{"formula": "Ca4SiP", "sg": "P4/mmm", "xc": "r2SCAN", "resistivity–mean free path product along the worst axis [×10⁻¹⁶ Ω m²]": 33.3}
{"formula": "CrNiAs", "sg": "P-62m", "xc": "r2SCAN", "resistivity–mean free path product along the worst axis [×10⁻¹⁶ Ω m²]": 38.4, "transport spin polarisation [%]": 16}
{"formula": "Au8 In2 Sn1", "sg": "Immm", "xc": "r2SCAN", "resistivity–mean free path product along the worst axis [×10⁻¹⁶ Ω m²]": 18.7}
{"formula": "α-MnAs", "sg": "P63/mmc", "xc": "r2SCAN", "resistivity–mean free path product along the worst axis [×10⁻¹⁶ Ω m²]": 14.3, "transport spin polarisation [%]": 51}